* HgS2 (space group Pa-3): GGA-PBEsol conventional cell volume 252.6 Å³, number of formula units Z 4
* wulfenite (lead molybdate): GGA-PBEsol volume of the unit cell 352.6 Å³, number of atoms in the cell 24
* InGaAl4N2P4 (space group No. 8): MACE-MPA-0 (machine-learned potential) cell volume V 425.9 Å³, number of formula units Z 2, volume per atom 17.74 Å³
* inverse trirutile Cr2WO6: r2SCAN meta-GGA (remark: not the ground state) unit-cell volume 186.3 Å³, number of atoms in the cell 18
* NbWCN (space group No. 31): PET-OMAD-S (machine-learned potential) volume of the conventional unit cell (8 atoms) 84.19 Å³
* Mo3O3Cl11 (space group No. 1): r²SCAN+U+rVV10 unit cell volume (17 atoms) 413.4 Å³
* Th5Pd2 (space group C2/c): r2SCAN meta-GGA unit cell volume (28 atoms) 804.4 Å³, volume per atom 28.73 Å³
* BaSrSnO4 (space group No. 36): HSE06 hybrid DFT unit cell volume 437.6 Å³, number of atoms in the cell 28
* Er2Os3Ir (space group No. 194): r2SCAN meta-GGA unit cell volume 210.6 Å³, number of atoms in the cell 12
* Co2NiSn4 (space group No. 166): MACE-MPA-0 (machine-learned potential) unit cell volume (hexagonal axes, 21 atoms) 388.3 Å³, volume per atom 18.49 Å³
* CrIr3 (space group No. 63): SevenNet-l3i5 (machine-learned potential) unit cell volume (16 atoms) 221.1 Å³
* Fe2SeTe (space group No. 99): rev-vdW-DF2 cell volume V (4 atoms) 77.41 Å³, volume per atom 19.35 Å³
* LaMnO3 (space group Pnma): PBE+U cell volume 256.2 Å³, number of atoms in the cell 20
* Cd4ZnS5 (space group No. 44): PET-OMat-S (machine-learned potential) unit-cell volume (20 atoms) 497.0 Å³, volume per atom 24.85 Å³
* ZrCoH6 (space group No. 216): r2SCAN meta-GGA unit-cell volume (Z = 4) 239.7 Å³, volume per atom 7.490 Å³
* In2GaP2As (space group No. 8): GGA-PBE volume of the unit cell 612.6 Å³, number of formula units Z 4
* Sn2GeSi5 (space group Cm): GGA-PBE unit-cell volume (16 atoms) 390.9 Å³
* beta-tin nitride: GGA-PBE cell volume (Z = 2) 240.2 Å³
* GaAlO3 (space group No. 155): r2SCAN meta-GGA unit cell volume (hexagonal axes) 272.0 Å³, number of formula units Z 6
* SrAl4 (space group I4/mmm): GGA-PBE cell volume V (10 atoms) 224.6 Å³
* ZnMoN2 (space group No. 186): r2SCAN meta-GGA volume of the unit cell 83.97 Å³, number of formula units Z 2, volume per atom 10.50 Å³
* BaCd3Te4 (space group No. 123): r2SCAN meta-GGA unit cell volume 262.5 Å³, number of formula units Z 1
* Cu5RuO4 (space group No. 47): r2SCAN meta-GGA cell volume V (Z = 1) 160.0 Å³
* Mg2ZnO3 (space group No. 164): r2SCAN meta-GGA unit cell volume 56.44 Å³, number of atoms in the cell 6
* Ag2PbSe2O8 (space group No. 166): MACE-MPA-0 (machine-learned potential) unit cell volume (hexagonal axes) 575.0 Å³, number of atoms in the cell 39, volume per atom 14.74 Å³
* Mg3CdZn2Te6 (space group Cm): GGA-PBEsol unit cell volume 760.1 Å³, number of atoms in the cell 24, volume per atom 31.67 Å³
* nickel pyrovanadate (Ni2V2O7) (space group No. 15): PET-OMat-S (machine-learned potential) (remark: not the ground state) volume of the conventional unit cell 611.6 Å³, number of formula units Z 4
* HgTeSeS (space group C2/m): MACE-MPA-0+D3(BJ) (machine-learned potential) (remark: doubtful: it relaxed to a cell whose proportions differ from the given one's by over 8%) volume of the unit cell (16 atoms) 416.9 Å³, volume per atom 26.06 Å³
* Pt5Ga (space group No. 2): r2SCAN meta-GGA unit-cell volume 90.59 Å³, number of formula units Z 1
* PdS6Cl2 (space group No. 14): vdW-DF3-opt2 unit cell volume (Z = 2) 471.4 Å³, volume per atom 26.19 Å³
* Cu2HgCl4 (space group No. 121): GFN1-xTB (tight binding) (remark: doubtful: it relaxed to a cell whose proportions differ from the given one's by over 8%) cell volume (Z = 2) 360.9 Å³, volume per atom 25.78 Å³
* TiGe2O6 (space group No. 5): rigid-ion Morse (force field) cell volume V 317.1 Å³, number of atoms in the cell 18